Simulation summary

r²SCAN+rVV10 run on FHNa2O (P2_1/m) finished: n(O 2p) per atom summed over filled states = 5.2, band center ε_2p − E_VBM of occupied O states = -1.57 eV, n(H 1s) per atom summed over filled states = 0.3, band center ε_1s − E_VBM of occupied H states = -4.67 eV, n(F 2p) per atom summed over filled states = 5.8, band center ε_2p − E_VBM of occupied F states = -2.65 eV
rVV10 run on NbSn3S8 (P2/m) finished: average DOS within approximately ±0.4 eV of the Fermi level = 0.251 states/eV per atom, VRH shear modulus G = 20.43 GPa, VRH Young's modulus = 51.59 GPa, ν (Hill average) = 0.263
r²SCAN with spin–orbit coupling run on nickel monophosphide (Pbca) (remark: The undoped crystal's own electrons and holes change the coefficient by 10 μV/K or more up to 10²¹ per cm³ at 300 K, up to 10²¹ at 600 K and up to 10²¹ at 900 K, and the second set's often at heavier doping and lower temperature too. Those values, of which some even have their sign reversed, hang on the overlap, and on giving electrons and holes the same relaxation time. r2SCAN can close a real gap. HSE06 gives these bands no gap) finished: intrinsic c-axis thermopower at 300 K = 9 μV K⁻¹, intrinsic c-axis thermopower at 600 K = 9 μV K⁻¹, intrinsic c-axis thermopower at 900 K = 6 μV K⁻¹
r²SCAN+U run on CoCu2O5Si (C2/m), evaluated at temperature T = 300 K finished: median v_g of heat-carrying phonons along the direction of lowest κ = 2.2 km s⁻¹, median lifetime of the phonons responsible for heat conduction along the hardest heat-flow direction = 14 ps
DFT (r2SCAN) run on MgO4Ru (P2_1/c) finished: V/N = 10.7 A^3/atom
DFT (r2SCAN) run on SrPdPb (Pnma), (100) surface finished: γ_surf = 0.82 J m-2
DFT (r2SCAN) run on Ca3Mg2Zn2 (C2/m) finished: stiffness matrix element C11 = 53.9 GPa, stiffness matrix element C12 = 28.4 GPa, stiffness matrix element C13 = 17.6 GPa, stiffness matrix element C22 = 42.5 GPa, stiffness matrix element C23 = 29.5 GPa, stiffness matrix element C33 = 43.4 GPa
r²SCAN+rVV10 run on In3AlSb4 (P-43m) finished: E(VB) − E(VB−1) = 0.00 eV
r²SCAN with HSE06 band edges run on SiGe(110) covered by V5Si3 finished: electron Schottky barrier = 0.65 eV, hole Schottky barrier = 0.39 eV
DFT (r2SCAN) run on AlFeLa2O6 (R32) finished: mass density = 6.58 g/cm3, energy above the convex hull of competing phases = 20 meV atom⁻¹, cohesion energy = 6.50 eV atom⁻¹
DFT (r2SCAN) run on Fe7N2Sn (P4/mmm) finished: L* (CIELAB colour) = 80, CIELAB red-green coordinate a* = -3, colour coordinate b* = 3, CIE 1976 a,b chroma = 4
MACE-MPA-0 (machine-learned potential) run on B2CdO3S3Zr (P1) finished: softest optical mode frequency at q = 0 (negative if unstable) = 67.70 cm⁻¹
r²SCAN with spin–orbit coupling run on Co4SrZn8 (I4/mmm) finished: orbital contribution to the Co magnetic moment with spins oriented along the c axis = 0.066 μ_B, orbital moment per Co atom (M ∥ a) = 0.070 μ_B
DFT (r2SCAN) run on InMgO3Rb (Cmcm) finished: V/N = 14.7 A^3/atom
DFT (r2SCAN) run on Al2OTi6 (P-3m1) finished: reflectivity at 450 nm = 49 %, reflectivity at 550 nm = 53 %, reflectivity at 633 nm = 55 %, reflectivity at 650 nm = 55 %
hybrid DFT (HSE06) run on Zr18.18Al18.18O63.64 glass, Vac(Al) center, mean value for the sites sampled (remark: this method missed its lab check; a learned potential made the glass; only 3 of 6 sites gave a value) finished: ε_vert(-3→-2) − E_VBM = 0.61 eV, E_CBM − ε_vert(-3→-2) = 4.61 eV